Computed values

- C$_{13}$H$_{8}$Co$_{2}$MoO$_{7}$ in P$\bar{1}$: r2SCAN+rVV10 principal EFG component V$_{zz}$ at the Mo site 11.4 ×10²¹ V/m², EFG asymmetry parameter η at the Mo site 0.21, absolute value of eQV_zz/h at the molybdenum nucleus 6.06 MHz, highest Mo NQR frequency 1.80 MHz
- NaGaNb(PO$_{4}$)$_{3}$ in R3c: r2SCAN principal EFG component V$_{zz}$ at the Na site -0.95 ×10²¹ V/m², EFG asymmetry parameter η at the Na site 0.00, absolute value of eQV_zz/h at the sodium nucleus 2.38 MHz, highest Na NQR frequency 1.19 MHz, principal EFG component V$_{zz}$ at the Ga site 0.189 ×10²¹ V/m², EFG asymmetry parameter η at the Ga site 0.00
- Fr3NbF8 in I-42m: r2SCAN principal EFG component V$_{zz}$ at the Nb site -4.94 ×10²¹ V/m², EFG asymmetry parameter η at the Nb site 0.00, absolute value of eQV_zz/h at the niobium nucleus 38.2 MHz, highest Nb NQR frequency 6.37 MHz
- Y$_{2}$Co$_{3}$ZnGe$_{4}$ in P$\bar{4}$m2: r2SCAN principal EFG component V$_{zz}$ at the Y site 3.13 ×10²¹ V/m², EFG asymmetry parameter η at the Y site 0.39, principal EFG component V$_{zz}$ at the Zn site 0.33 ×10²¹ V/m², EFG asymmetry parameter η at the Zn site 0.00, absolute value of eQV_zz/h at the zinc nucleus 0.961 MHz, highest Zn NQR frequency 0.288 MHz
- Ba$_{2}$Ga$_{2}$As$_{2}$P in C2/m: r2SCAN+rVV10 principal EFG component V$_{zz}$ at the Ba site 9.92 ×10²¹ V/m², EFG asymmetry parameter η at the Ba site 0.61, absolute value of eQV_zz/h at the barium nucleus 56.6 MHz, highest Ba NQR frequency 30.0 MHz, principal EFG component V$_{zz}$ at the Ga site -2.42 ×10²¹ V/m², EFG asymmetry parameter η at the Ga site 0.00
- C$_{10}$H$_{7}$Br$_{2}$NO$_{3}$S in P$\bar{1}$: r2SCAN+rVV10 principal EFG component V$_{zz}$ at the N site -6.55 ×10²¹ V/m², EFG asymmetry parameter η at the N site 0.04, absolute value of eQV_zz/h at the nitrogen nucleus 3.24 MHz, highest N NQR frequency 2.46 MHz, principal EFG component V$_{zz}$ at the S site 18.3 ×10²¹ V/m², EFG asymmetry parameter η at the S site 0.50
- Li$_{9}$SrCd$_{3}$ in C2/m: r2SCAN principal EFG component V$_{zz}$ at the Sr site 2.45 ×10²¹ V/m², absolute value of eQV_zz/h at the strontium nucleus 18.1 MHz, highest Sr NQR frequency 3.00 MHz
- SrAg$_{2}$Sn$_{2}$ in P4/nmm: r2SCAN principal EFG component V$_{zz}$ at the Sr site 2.06 ×10²¹ V/m², EFG asymmetry parameter η at the Sr site 0.00, absolute value of eQV_zz/h at the strontium nucleus 15.2 MHz, highest Sr NQR frequency 2.53 MHz
- Bi(CO3)F in P-62m: r2SCAN principal EFG component V$_{zz}$ at the Bi site -11.1 ×10²¹ V/m², EFG asymmetry parameter η at the Bi site 0.34, absolute value of eQV_zz/h at the bismuth nucleus 113 MHz, highest Bi NQR frequency 18.7 MHz, principal EFG component V$_{zz}$ at the C site 4.10 ×10²¹ V/m², EFG asymmetry parameter η at the C site 0.12
- FeTa$_{2}$S$_{6}$ in C2/m: r2SCAN+rVV10 principal EFG component V$_{zz}$ at the Fe site 1.69 ×10²¹ V/m², EFG asymmetry parameter η at the Fe site 0.97, principal EFG component V$_{zz}$ at the Ta site -7.82 ×10²¹ V/m², EFG asymmetry parameter η at the Ta site 0.64, absolute value of eQV_zz/h at the tantalum nucleus 599 MHz, highest Ta NQR frequency 123 MHz
- Ca$_{4}$InSi$_{3}$ in Pmm2: r2SCAN principal EFG component V$_{zz}$ at the In site -4.74 ×10²¹ V/m², EFG asymmetry parameter η at the In site 0.09, absolute value of eQV_zz/h at the indium nucleus 88.5 MHz, highest In NQR frequency 14.7 MHz
- C$_{16}$H$_{12}$ClFO$_{3}$S in P$\bar{1}$: r2SCAN+rVV10 principal EFG component V$_{zz}$ at the S site 1.22 ×10²¹ V/m², EFG asymmetry parameter η at the S site 0.28, absolute value of eQV_zz/h at the sulfur nucleus 2.05 MHz, highest S NQR frequency 1.04 MHz, principal EFG component V$_{zz}$ at the Cl site 34.9 ×10²¹ V/m², EFG asymmetry parameter η at the Cl site 0.09
- TiVPd$_{4}$ in Pmmm: r2SCAN principal EFG component V$_{zz}$ at the Ti site -1.77 ×10²¹ V/m², EFG asymmetry parameter η at the Ti site 0.80, absolute value of eQV_zz/h at the titanium nucleus 10.6 MHz, highest Ti NQR frequency 2.11 MHz, principal EFG component V$_{zz}$ at the V site 2.38 ×10²¹ V/m², EFG asymmetry parameter η at the V site 0.58
- MnSbSe$_{2}$Br in Pnma: r2SCAN+rVV10 principal EFG component V$_{zz}$ at the Mn site -1.45 ×10²¹ V/m², EFG asymmetry parameter η at the Mn site 0.77, absolute value of eQV_zz/h at the manganese nucleus 11.6 MHz, highest Mn NQR frequency 3.18 MHz, principal EFG component V$_{zz}$ at the Sb site -17.6 ×10²¹ V/m², EFG asymmetry parameter η at the Sb site 0.06
- Zr$_{3}$PdAl$_{3}$Si$_{2}$ in P$\bar{6}$2m: r2SCAN principal EFG component V$_{zz}$ at the Si site -2.51 ×10²¹ V/m², EFG asymmetry parameter η at the Si site 0.00
- Cs5BrF4 in C2/m: r2SCAN+rVV10 principal EFG component V$_{zz}$ at the Br site -2.68 ×10²¹ V/m², EFG asymmetry parameter η at the Br site 0.90, absolute value of eQV_zz/h at the bromine nucleus 20.0 MHz, highest Br NQR frequency 11.3 MHz